Computed values

When ordered AgGe0.5Si0.5S2 (Pmn21, no. 31) is calculated with r²SCAN (remark: signs depend on the cell's orientation), the electronic contribution to the electro-optic coefficient r51 is 0.97 pm/V, the electronic contribution to the electro-optic coefficient r13 is 0.74 pm/V, the electronic contribution to the electro-optic coefficient r42 is 0.61 pm/V, the electronic contribution to the electro-optic coefficient r33 is -1.62 pm/V and the electronic contribution to the electro-optic coefficient r23 is 0.71 pm/V.